First-principles data

CoTlF₅ (C2/c) | r²SCAN+U | degree of spin polarisation of a current flowing in the best direction: 0.00 % | max. AM spin splitting: 0.00 eV | mean altermagnetic band splitting: 0.000 eV | E(lowest non-altermagnetic order) − E(lowest altermagnetic order): -0.4 meV per magnetic atom
MnCoF₆ (P1̄) | r²SCAN+U (remark: not an altermagnet) | degree of spin polarisation of a current flowing in the best direction: 0.00 % | max. AM spin splitting: 0.00 eV | mean altermagnetic band splitting: 0.000 eV